First-principles data

strontium germanide Sr2Ge in Fm-3m / DFT-PBEsol / ν_H 0.252 / longitudinal sound speed in the polycrystalline material 3.743 km/s / polycrystalline transverse sound velocity 2.155 km/s / Debye temperature from elastic constants 215.3 K
TiMnIrSn intermetallic in F-43m / DFT-PBEsol / ν_H 0.299 / longitudinal sound speed in the polycrystalline material 5.510 km/s / polycrystalline transverse sound velocity 2.950 km/s / Debye temperature from elastic constants 401.1 K
Fe5Pt4Ni intermetallic in Pmmm / DFT-PBEsol / ν_H 0.301 / longitudinal sound speed in the polycrystalline material 5.066 km/s / polycrystalline transverse sound velocity 2.701 km/s / Debye temperature from elastic constants 382.7 K
tin titanium bromide SnTiBr6 in Fm-3m / DFT (LDA) / ν_H 0.374